Calculated properties

1. NaLiZn4Ta4F30 (space group No. 13): DFT-r2SCAN net moment per formula unit 0.00 μB
2. thenardite (sodium sulfate): r²SCAN+rVV10 net moment per formula unit 0.00 μB
3. Co3Ru (space group No. 194): DFT-r2SCAN net moment per formula unit 6.5 μB
4. KBe5Al4B11O28 (space group No. 3): DFT-r2SCAN net moment per formula unit 0.00 μB
5. BaFe2B2O6 (space group No. 140): DFT-r2SCAN net moment per formula unit 0.00 μB
6. Co4GaGe3 (space group R3): DFT-PBEsol net moment per formula unit 1.01 μB
7. MgMnNi2Cu2 (space group No. 36): DFT-PBE (remark: another spin order may be lower) net moment per formula unit 4.48 μB
8. AsP3 (space group No. 146): DFT-r2SCAN net moment per formula unit 0.00 μB
9. CsCrTe2 (space group No. 166): DFT-PBE net moment per formula unit 0.00 μB
10. CaLa2SnN (space group No. 123): r²SCAN+rVV10 net moment per formula unit 0.00 μB
11. VAg6In (space group P4/mmm): DFT-HSE06 (remark: not the ground state) net moment per formula unit 3.50 μB
12. Ca5GeP2 (space group No. 14): DFT-r2SCAN net moment per formula unit 0.00 μB
13. BaPd(OH)4 (space group No. 108): r²SCAN+rVV10 net moment per formula unit 0.00 μB
14. L12 CoPt3: r²SCAN+rVV10 net moment per formula unit 3.07 μB
15. BaTe (space group Pm-3m): r²SCAN+rVV10 net moment per formula unit 0.00 μB
16. K3AsS4 (potassium thioarsenate) (space group No. 217): DFT-r2SCAN net moment per formula unit 0.00 μB